Calculated properties

[DFT (PBEsol)] YZr2N3 (yttrium zirconium nitride) (P-3m1): volume of the unit cell = 74.89 Å³, number of atoms in the cell = 6
[DFT (r2SCAN)] Ni3AlSn (Pm): volume of the unit cell (20 atoms) = 269.6 Å³
[DFT (PBEsol)] cubic CsGeI3 (Pm-3m): volume of the unit cell = 198.4 Å³, number of formula units Z = 1, volume per atom = 39.69 Å³
[DFT (PBE)] Bi (P6_3/mmc): volume of the unit cell = 63.40 Å³, number of atoms in the cell = 2
[DFT (r2SCAN)] LaNi4B (lanthanum nickel boride) (P6/mmm): volume of the unit cell = 154.6 Å³, number of atoms in the cell = 12
[PBE+D3(BJ)] ordered Hg0.5Zn0.5S (R3m): volume of the unit cell (hexagonal axes, 12 atoms) = 269.9 Å³
[DFT (r2SCAN)] TiVMo2N4 (P-6m2): volume of the unit cell (8 atoms) = 76.01 Å³, volume per atom = 9.502 Å³
[DFT (r2SCAN)] Hg2ZnTe3 (mercury zinc telluride) (Imm2): volume of the unit cell (12 atoms) = 395.7 Å³
[DFT (PBEsol)] TiRh2NiB (titanium rhodium nickel boride) (P4/mmm): volume of the unit cell = 61.88 Å³, number of formula units Z = 1
[DFT (PBE)] W2P (tungsten phosphide) (P4/nmm): volume of the unit cell = 89.22 Å³, number of formula units Z = 2
[DFT (PBE)] ordered Sc0.5In0.5N (P3m1): volume of the unit cell (4 atoms) = 61.18 Å³
[r2SCAN+rVV10] Br6 Cs2 Sb1 (Fm-3m): volume of the unit cell (36 atoms) = 1252 Å³, volume per atom = 34.79 Å³
[DFT (PBE)] B33 ZrNi (Cmcm): volume of the unit cell = 134.4 Å³, number of formula units Z = 4
[DFT (r2SCAN)] Co5Ni2Sn6Sb (cobalt nickel tin antimonide) (P6/mmm): volume of the unit cell = 708.1 Å³, number of atoms in the cell = 42
[r2SCAN+rVV10] Co2C (cobalt carbide) (Pnnm): volume of the unit cell (6 atoms) = 52.87 Å³
[DFT (PBE)] CdHg2 intermetallic (P6/mmm): volume of the unit cell = 78.71 Å³, number of atoms in the cell = 3, volume per atom = 26.24 Å³